Within LAK, Rh5ZrSi (P4/mmm) is found to have a DOS near E_F (about ±0.4 eV) of 0.747 states/eV per atom.
Hg2SiTe4 (I-4) was studied in DD-RSH-CAM with spin-orbit coupling, where its calculated energy by which the lowest direct gap exceeds the band gap with the DD-RSH-CAM functional equals 0.00 eV.
Zr4Si4Te2SeS (Aem2) was studied in MACE-MPA-0 (machine-learned potential) (remark: doubtful: it relaxed to a cell whose proportions differ from the given one's by over 8%), where its transverse wave speed c_T in a polycrystalline solid equals 2.878 km/s and its elastic Debye temperature θ_D equals 344.4 K.
V2SiO5 (I41/amd) was studied in r2SCAN (remark: without scattering by spins), where its aa component of the lattice thermal conductivity tensor at 300 K (BTE with r2SCAN force constants) equals 11.44 W m-1 K-1, its BTE-calculated b-direction phonon thermal conductivity κ_ph at 300 K in r2SCAN equals 11.44 W m-1 K-1, its κ_ph ∥ c (300 K, BTE, r2SCAN) equals 5.28 W m-1 K-1, its r2SCAN-BTE orientationally averaged lattice thermal conductivity at 300 K in the isotopically pure limit equals 9.40 W m-1 K-1 and its largest principal value of the r2SCAN BTE lattice thermal conductivity tensor at 300 K equals 11.44 W m-1 K-1.
Within CCSD(T) embedded in RPA+, O vacancy migration in beryllium monoxide (BeO) (wurtzite, +2 charge state) (remark: not checked against measurements) is found to have an energy barrier of the second-shortest elementary jump (2.69 Å) of 2.51 eV.
Pd3MnCa2Sb4 (P-4m2) was studied in r2SCAN, where its plasma frequency equals 3.77 eV, its rms Fermi velocity ⟨v_F²⟩^(1/2) equals 6.04 ×10⁵ m/s, its product of resistivity and mean free path equals 23.8 ×10⁻¹⁶ Ω m², its min. plasma freq. equals 2.23 eV, its highest plasma frequency ω_p in any direction equals 4.34 eV and its resistivity–mean free path product along the best axis equals 18.5 ×10⁻¹⁶ Ω m².
Within r2SCAN, GaPt6V (P4/mmm) is found to have a shear modulus G of 89.3 GPa, a Young modulus of 239 GPa, a Poisson's ratio of 0.34, a theoretical density of 18 g/cc, a bulk modulus under hydrostatic loading of 246 GPa and a universal anisotropy index A^U of 0.13.
InCa2 (P63/mmc) was studied in r2SCAN, where its hyperbolic window width equals 0.00 eV and its absorptive part ε_2 of the interband dielectric function averaged from 800 to 2500 nm equals 24.